First-principles data

Q: What does DFT-LDA give for AgAu in No. 51?
A: The unit-cell volume (4 atoms) is 65.68 Å³ and the volume per atom is 16.42 Å³.

Task: estimate the PET-OMat-S (machine-learned potential) result for Cu₈NiTi₃ in No. 164.
Answer: unit-cell volume (12 atoms) 155.1 Å³ and volume per atom 12.92 Å³

Q: What does DFT (PBEsol) give for Ba₃Nb₂O₉Sn in No. 123?
A: The unit-cell volume (Z = 1) is 205.9 Å³ and the volume per atom is 13.72 Å³.

Task: estimate the DFT (r2SCAN) result for Au₂LiMg₃ in No. 99.
Answer: unit-cell volume (Z = 1) 106.5 Å³

Q: What does GAM give for scheelite-type O₄ScV in No. 88?
A: The unit-cell volume is 262.6 Å³ and the number of atoms in the cell is 24.

Task: estimate the DFT (r2SCAN) result for PtGe2 in Pnnm.
Answer: unit-cell volume (Z = 2) 106.3 Å³

Q: What does DFT (r2SCAN) give for MgHg2CdTe4 in I-42m?
A: The unit-cell volume is 559.7 Å³ and the number of formula units Z is 2.

Task: estimate the PET-OMat-S (machine-learned potential) result for Cd₂SSe in No. 31.
Answer: unit-cell volume 223.8 Å³, number of formula units Z 2 and volume per atom 27.98 Å³

Task: estimate the DFT (PBEsol) result for CoGe₂Pd₃Si₂ in No. 99.
Answer: unit-cell volume (8 atoms) 111.5 Å³

Task: estimate the DFT (PBEsol) result for Pb₂S₃ in No. 14.
Answer: unit-cell volume 498.1 Å³ and number of atoms in the cell 20

Task: estimate the MACE-MPA-0 (machine-learned potential) result for BeBr₃Cs in No. 36.
Answer: unit-cell volume 756.6 Å³ and number of atoms in the cell 20

Task: estimate the DFT (r2SCAN) result for TiNb3Sn2B2 in P3m1.
Answer: unit-cell volume (Z = 1) 130.1 Å³ and volume per atom 16.26 Å³

Q: What does r2SCAN+rVV10 give for C₃H₁₂Li₂N₆O₇S in No. 15?
A: The unit-cell volume (124 atoms) is 1105 Å³.

Task: estimate the DFT (PBE) result for Zn5S3SeTe in R3m.
Answer: unit-cell volume (hexagonal axes) 693.6 Å³, number of formula units Z 3 and volume per atom 23.12 Å³

Q: What does DFT (PBEsol) give for AgCuIn4 in I422?
A: The unit-cell volume is 245.3 Å³ and the number of atoms in the cell is 12.

Q: What does DFT (r2SCAN) give for Mg2Ir5GaSi2 in P4/mbm?
A: The unit-cell volume is 295.0 Å³ and the number of formula units Z is 2.

Q: What does hybrid DFT (HSE06) give for TaRh2Al5 in I4/mmm?
A: The unit-cell volume is 234.1 Å³, the number of formula units Z is 2 and the volume per atom is 14.63 Å³.

Task: estimate the r2SCAN+U result for CuF₅Ni in No. 2.
Answer: unit-cell volume 152.3 Å³ and number of formula units Z 2

Task: estimate the PBE+D3 result for AlBNP in P-6m2.
Answer: unit-cell volume (4 atoms) 59.25 Å³ and volume per atom 14.81 Å³

Task: estimate the DFT (PBEsol) result for CdHg3S4 in P-43m.
Answer: unit-cell volume 202.9 Å³ and number of formula units Z 1

Task: estimate the DFT (r2SCAN) result for BaBiBrZn in No. 166.
Answer: unit-cell volume (hexagonal axes, Z = 6) 837.2 Å³ and volume per atom 34.88 Å³

Task: estimate the r2SCAN-L result for InNbTiZn in No. 99.
Answer: unit-cell volume (Z = 1) 69.80 Å³

Q: What does DFT (r2SCAN) give for Hg₃Ni in No. 67?
A: The unit-cell volume (64 atoms) is 1361 Å³.

Task: estimate the DFT (r2SCAN) result for alpha-F₂Pb in No. 62.
Answer: unit-cell volume 191.6 Å³ and number of formula units Z 4

Q: What does r2SCAN+D3(BJ) give for BrTe in No. 2?
A: The unit-cell volume (Z = 4) is 265.5 Å³.

Task: estimate the r2SCAN+rVV10 result for SeTeW in No. 6.
Answer: unit-cell volume (Z = 2) 140.6 Å³

Task: estimate the DFT (PBEsol) result for Co₂FeSn₃ in No. 65.
Answer: unit-cell volume (Z = 2) 200.0 Å³

Q: What does MACE-MPA-0 (machine-learned potential) give for H₆KRuY in No. 216?
A: The unit-cell volume is 389.7 Å³ and the number of formula units Z is 4.

Q: What does r2SCAN+rVV10 give for Na₄O₅U in No. 87?
A: The unit-cell volume is 254.6 Å³, the number of atoms in the cell is 20 and the volume per atom is 12.73 Å³.

Task: estimate the DFT (PBE) result for Al₃GaN₃P in No. 156.
Answer: unit-cell volume 102.6 Å³, number of formula units Z 1 and volume per atom 12.83 Å³

Q: What does hybrid DFT (HSE06) give for As₂Rb₂Zr in No. 72?
A: The unit-cell volume is 747.0 Å³, the number of formula units Z is 4 and the volume per atom is 37.35 Å³.

Task: estimate the WC result for rock-salt CNb.
Answer: unit-cell volume 89.26 Å³ and number of atoms in the cell 8